Computed values

1. GaLa2Si3 (Pmm2, orthorhombic): r²SCAN La 5d projected DOS at the Fermi level (states/eV per La atom) 0.53, La 4f projected DOS at the Fermi level (states/eV per La atom) 0.21, Ga 4s projected DOS at the Fermi level (states/eV per Ga atom) 0.12, Ga 4p projected DOS at the Fermi level (states/eV per Ga atom) 0.27, Si 3p projected DOS at the Fermi level (states/eV per Si atom) 0.29